DFT results

* Ni2AgAl [Fm-3m]: LDA unit cell volume (Z = 4) 195.7 Å³
* HfZrTaTiO8 [P2]: PBEsol cell volume V 157.9 Å³, number of atoms in the cell 12
* Mg4In2AsPN8 [Pm]: vdW-DF-cx unit cell volume (Z = 1) 204.5 Å³
* MnFe8Ni3 [Pmmm]: PBEsol unit cell volume (12 atoms) 133.5 Å³, volume per atom 11.12 Å³
* ZrN [P-6m2]: PBE unit cell volume (2 atoms) 24.90 Å³, volume per atom 12.45 Å³
* SrLaAu4Sn4 [P4mm]: PET-OMat-S (machine-learned potential) cell volume (Z = 1) 255.3 Å³
* Nb2Co2GeSi [R3m]: r2SCAN volume of the unit cell (hexagonal axes) 268.4 Å³, number of formula units Z 3
* InGaAl2N4 [Pm]: PBEsol volume of the unit cell 94.96 Å³, number of atoms in the cell 8, volume per atom 11.87 Å³